DFT-r2SCAN gives a neutral vacant As site (site 2 of 2) in ordered La4As2.5P0.5 (space group I-4) (28-atom cell) an average outward displacement of the defect's nearest neighbors of 0.037 angstrom and a maximum change in position of a host atom of 0.091 angstrom. DFT-r2SCAN predicts that Ca2Au4Al3 (space group Cmce) has an optical dielectric constant (real part, 633 nm) of -15 and an ε″(633 nm) of 17. DFT-r2SCAN gives La2Au3ZnIn4 (space group P-4m2) a bandwidth of hyperbolic dispersion of 0.00 eV and an average interband ε₂ between 800 and 2500 nm of 25. DFT-HSE06 gives HgSe (space group P3221) (+0.8% uniaxial strain along [1-100]) a calculated direct band gap of 2.090 eV. In the lab, unstrained HgSe (F-43m) shows a band gap of 0.0 eV (zero-gap material).